r²SCAN+rVV10 gives CIPS (copper indium thiophosphate) a mean Cu Bader volume of 15.3 Å3, a mean In Bader volume of 15.6 Å3, a mean P Bader volume of 11.1 Å3 and a mean S Bader volume of 26.3 Å3.
r²SCAN predicts that orthorhombic SrLaCuS₃ (space group Cmcm) has a mean Sr Bader volume of 19.4 Å3, a mean La Bader volume of 20.5 Å3, a mean Cu Bader volume of 14.0 Å3 and a mean S Bader volume of 29.7 Å3.
r²SCAN gives orthorhombic LaPt₃Al₂ (space group Cmcm) a mean La Bader volume of 21.5 Å3, a mean Pt Bader volume of 26.7 Å3 and a mean Al Bader volume of 5.8 Å3.
r²SCAN+rVV10 gives C12H6N4 (space group P21/c) a mean C Bader volume of 9.8 Å3, a mean H Bader volume of 6.2 Å3 and a mean N Bader volume of 18.7 Å3.
r²SCAN predicts that monoclinic MgPt₃In₅ (space group C2/c) has a mean Mg Bader volume of 6.6 Å3, a mean Pt Bader volume of 28.5 Å3 and a mean In Bader volume of 20.5 Å3.
r²SCAN predicts that monoclinic Sr₃Pd₃Ga₈ (space group C2/m) has a mean Sr Bader volume of 17.7 Å3, a mean Pd Bader volume of 23.0 Å3 and a mean Ga Bader volume of 19.4 Å3.
r²SCAN+rVV10 gives orthorhombic BaCeAuTeSe₂ (space group Cmcm) a mean Ba Bader volume of 27.9 Å3, a mean Ce Bader volume of 21.2 Å3, a mean Au Bader volume of 24.8 Å3, a mean Te Bader volume of 37.5 Å3 and a mean Se Bader volume of 35.4 Å3.
r²SCAN predicts that Zr2CoSi (space group Pmc21) has a mean Zr Bader volume of 15.0 Å3, a mean Co Bader volume of 18.5 Å3 and a mean Si Bader volume of 21.4 Å3.
r²SCAN gives MgZn12 (space group I4/mmm) a mean Mg Bader volume of 7.0 Å3 and a mean Zn Bader volume of 15.7 Å3.
r²SCAN gives orthorhombic sodium metaaluminate (space group Pna2₁) a mean Na Bader volume of 8.7 Å3, a mean Al Bader volume of 3.5 Å3 and a mean O Bader volume of 18.4 Å3.
r²SCAN predicts that hexagonal Y₃IrAgAuIn₃ (space group P6̄) has a mean Y Bader volume of 15.8 Å3, a mean Ir Bader volume of 28.9 Å3, a mean Ag Bader volume of 22.9 Å3, a mean Au Bader volume of 29.9 Å3 and a mean In Bader volume of 24.0 Å3.
r²SCAN predicts that orthorhombic CuMgScSe₃ (space group Cmcm) has a mean Cu Bader volume of 13.4 Å3, a mean Mg Bader volume of 6.8 Å3, a mean Sc Bader volume of 10.8 Å3 and a mean Se Bader volume of 30.1 Å3.